| Crystal | Space group | Method | Remark | Result | observed |
|---|---|---|---|---|---|
| A-type Y2O3 | P-3m1 | r2SCAN | - | electronic contribution to the dielectric constant 4.11; ε_ionic 14.7; optical index n 2.03; double refraction 0.050; sub-bandgap reflectance 0.115; electronic polarizability αe 8.22 Å³ per formula unit | Y2O3 (Ia-3): electronic permittivity = 3.7 (square of refractive index), refractive index = 1.92 (at 589 nm) |
| trirutile CoSb2O6 | - | HSE06 | - | electronic contribution to the dielectric constant 4.10; optical index n 2.03; double refraction 0.102; sub-bandgap reflectance 0.115; electronic polarizability αe 12.3 Å³ per formula unit | - |
| Ca3 In1 N3 | #63 | r2SCAN | - | electronic contribution to the dielectric constant 7.35; ε_ionic 10.1; optical index n 2.71; double refraction 0.610; sub-bandgap reflectance 0.213; electronic polarizability αe 19.4 Å³ per formula unit | - |
| Cu1 S8 Sc4 Y1 | #160 | r2SCAN | - | electronic contribution to the dielectric constant 7.07; ε_ionic 7.31; optical index n 2.66; double refraction 0.015; sub-bandgap reflectance 0.206; electronic polarizability αe 48.9 Å³ per formula unit | - |
| NaSi | C2/c | HSE06 | - | electronic contribution to the dielectric constant 7.74; optical index n 2.78; double refraction 0.087; sub-bandgap reflectance 0.222; electronic polarizability αe 7.82 Å³ per formula unit | - |
| Cd1 S1 | #186 | r²SCAN and r²SCAN+rVV10 | - | electronic contribution to the dielectric constant 5.44; ε_ionic 3.37; optical index n 2.33; double refraction 0.005; sub-bandgap reflectance 0.160; electronic polarizability αe 7.13 Å³ per formula unit | Cd1 S1 (hexagonal, P63mc): size of the birefringence = 0.023 (at 589 nm); Cd1 S1 (phase not stated): refractive index = 2.5 (average over directions); Cd1 S1 (wurtzite, P63mc): electronic permittivity = 5.2 (298 K) |
| Hf1 O6 Si2 | #15 | HSE06 | - | electronic contribution to the dielectric constant 2.82; lowest optical phonon frequency at Γ 97 cm⁻¹; highest phonon frequency at Γ with the non-analytical term correction 1200 cm⁻¹ | - |
| Cu2 Se4 Si1 Zn1 | #121 | r2SCAN | - | electronic contribution to the dielectric constant 8.41; ε_ionic 2.32; optical index n 2.90; double refraction 0.095; sub-bandgap reflectance 0.237; electronic polarizability αe 28.7 Å³ per formula unit | - |
| Ca1 Hf1 O8 V2 | #119 | r2SCAN | - | electronic contribution to the dielectric constant 4.31; ε_ionic 10.4; optical index n 2.07; double refraction 0.210; sub-bandgap reflectance 0.122; electronic polarizability αe 18.7 Å³ per formula unit | - |
| La2GeRuO8 | C2 | r²SCAN and HSE06 | has imaginary modes | electronic contribution to the dielectric constant 4.70; optical index n 2.17; double refraction 0.137; sub-bandgap reflectance 0.136; electronic polarizability αe 21.2 Å³ per formula unit; frequency of the highest polar LO mode 810 cm⁻¹ | - |
| Ga2Te3 | Imm2 | HSE06 | - | electronic contribution to the dielectric constant 8.96; optical index n 2.99; double refraction 0.021; sub-bandgap reflectance 0.249; electronic polarizability αe 27.1 Å³ per formula unit | - |
| Ca6 Ni5 O15 | #4 | r²SCAN+U and HSE06 | - | electronic contribution to the dielectric constant 5.19; optical index n 2.28; double refraction 0.589; sub-bandgap reflectance 0.152; electronic polarizability αe 41.2 Å³ per formula unit; frequency of the highest polar LO mode 686 cm⁻¹ | - |
| cubic RbCdF3 | Pm-3m | r2SCAN | - | electronic contribution to the dielectric constant 2.30; ε_ionic 9.60; optical index n 1.52; double refraction 0.000; sub-bandgap reflectance 0.042; electronic polarizability αe 6.22 Å³ per formula unit | - |
| CH2HgN5 | P21/c | r²SCAN and r²SCAN+rVV10 | - | electronic contribution to the dielectric constant 3.48; ε_ionic 2.85; optical index n 1.86; double refraction 0.415; sub-bandgap reflectance 0.091; electronic polarizability αe 11.4 Å³ per formula unit | - |
| Pb3O4 | Pbam | HSE06 | - | electronic contribution to the dielectric constant 5.52; optical index n 2.35; double refraction 0.200; sub-bandgap reflectance 0.162; electronic polarizability αe 17.1 Å³ per formula unit | Pb3O4 (minium): refractive index = 2.42 (at 589 nm, single listed value); Pb3O4 (tetragonal, P42/mbc): size of the birefringence = 0.01 (at 589 nm) |
| B1 Li1 S3 Sr1 | #62 | HSE06 | - | electronic contribution to the dielectric constant 4.21; optical index n 2.05; double refraction 0.126; sub-bandgap reflectance 0.119; electronic polarizability αe 15.0 Å³ per formula unit | - |
| Hg1 Mg1 S2 | #33 | HSE06 | - | electronic contribution to the dielectric constant 5.15; optical index n 2.27; double refraction 0.025; sub-bandgap reflectance 0.151; electronic polarizability αe 13.4 Å³ per formula unit | - |
| CrNbF6 | I4/mmm | r²SCAN+U and HSE06 | has imaginary modes | electronic contribution to the dielectric constant 2.17; optical index n 1.47; double refraction 0.002; sub-bandgap reflectance 0.036; electronic polarizability αe 9.19 Å³ per formula unit; frequency of the highest polar LO mode 684 cm⁻¹ | - |
| Cd1 Sb2 | #98 | r²SCAN and r²SCAN+rVV10 | - | electronic contribution to the dielectric constant 18.4; ε_ionic 8.08; optical index n 4.29; double refraction 0.179; sub-bandgap reflectance 0.387; electronic polarizability αe 19.2 Å³ per formula unit | - |
| Cu3 Rb1 S2 | #12 | r2SCAN | - | electronic contribution to the dielectric constant 7.05; ε_ionic 5.94; optical index n 2.66; double refraction 0.555; sub-bandgap reflectance 0.205; electronic polarizability αe 17.8 Å³ per formula unit | - |
| Cs2Zr(IO3)6 | R-3 | r2SCAN | - | electronic contribution to the dielectric constant 3.65; ε_ionic 8.72; optical index n 1.91; double refraction 0.019; sub-bandgap reflectance 0.098; electronic polarizability αe 53.8 Å³ per formula unit | - |
| NiAs-type MgSe | - | r2SCAN | - | electronic contribution to the dielectric constant 5.82; ε_ionic 9.02; optical index n 2.41; double refraction 0.003; sub-bandgap reflectance 0.171; electronic polarizability αe 6.05 Å³ per formula unit | MgSe (phase not stated): refractive index = 2.44 (at 589 nm); MgSe (rock salt, Fm-3m): electronic permittivity = 5.9 |
| Ga1 Mg1 O4 Sc1 | #74 | HSE06 | - | electronic contribution to the dielectric constant 3.53; optical index n 1.88; double refraction 0.026; sub-bandgap reflectance 0.093; electronic polarizability αe 8.32 Å³ per formula unit | - |
| Ba1 O6 Sb1 V1 | #163 | HSE06 | - | electronic contribution to the dielectric constant 4.01; optical index n 2.00; double refraction 0.304; sub-bandgap reflectance 0.111; electronic polarizability αe 16.0 Å³ per formula unit | - |